{"compound": "LuBa₂O₃Br", "space_group": "P4/nmm, tetragonal", "method": "GAM", "remark": "doubtful: it includes the strain energy of another functional's geometry", "formation energy [eV per atom]": -2.57}
{"compound": "Au₅ZrMg₄", "space_group": "P4/mmm, tetragonal", "method": "r²SCAN", "formation energy [eV per atom]": -0.61}
{"compound": "Mo5Cu", "space_group": "C2/m", "method": "SevenNet-0 (machine-learned potential)", "formation energy [eV per atom]": 0.15}
{"compound": "Sn₂CdBaF₈", "space_group": "P2/m, monoclinic", "method": "r²SCAN+rVV10", "formation energy [eV per atom]": -2.86}
{"compound": "RhIn8Bi2", "space_group": "Cm", "method": "r²SCAN", "formation energy [eV per atom]": -0.08}
{"compound": "ZrMnAl5", "space_group": "P4/mmm", "method": "r²SCAN", "formation energy [eV per atom]": -0.35}
{"compound": "PdY₈S₃", "space_group": "P6₃mc, hexagonal", "method": "r²SCAN+rVV10", "formation energy [eV per atom]": -1.22}
{"compound": "Zn₃Cu₂MgO₆", "space_group": "P31m, trigonal", "method": "GGA-PBEsol", "formation energy [eV per atom]": -1.27}
{"compound": "RbCmS₂", "space_group": "P6₃/mmc, hexagonal", "method": "r²SCAN+rVV10", "formation energy [eV per atom]": -2.06}
{"compound": "CuNi₄Co₂", "space_group": "I4/mmm, tetragonal", "method": "r²SCAN", "formation energy [eV per atom]": 0.01}
{"compound": "Mg₂Hg₂S₃Se", "space_group": "Pmm2, orthorhombic", "method": "PET-MAD-S 1.6 (machine-learned potential)", "formation energy [eV per atom]": -0.92}
{"compound": "FeCuLa₂O₆", "space_group": "P2₁/c, monoclinic", "method": "r²SCAN+U", "formation energy [eV per atom]": -2.57}